First-principles data

Formula	Symmetry	Case	Theory	Result
lithium barium sulfide Li2BaS2	I4/mmm	-	r2SCAN meta-GGA	V/N 20.3 Å³/atom
Sc-Mg-Ir-Ga compound Sc2MgIr4Ga	P4/mmm	-	r2SCAN meta-GGA	mean Bader effective charge QB of Sc 1.62 e; mean Bader effective charge QB of Mg 1.62 e; mean Bader effective charge QB of Ir -1.38 e; mean Bader effective charge QB of Ga 0.66 e
CdBiO2F	P21/m	-	r2SCAN+rVV10 shifted to the HSE06 gap	zero-frequency electronic refractive index 2.04; ion-clamped dielectric constant 4.14; index of refraction at 589 nm 2.10; optical anisotropy Δn in the long-wavelength limit 0.092; birefringence Δn at 589 nm 0.106; Abbe number Vd 23
CuBiSCl2	Cmcm	electron carriers	HSE06+SOC	Seebeck coefficient at 900 K and a carrier concentration of 1e+18 cm⁻³ -645 μV K⁻¹; Seebeck coefficient at 900 K and a carrier concentration of 1e+19 cm⁻³ -460 μV K⁻¹; Seebeck coefficient at 900 K and a carrier concentration of 1e+20 cm⁻³ -266 μV K⁻¹; Seebeck coefficient at 900 K and a carrier concentration of 1e+21 cm⁻³ -91 μV K⁻¹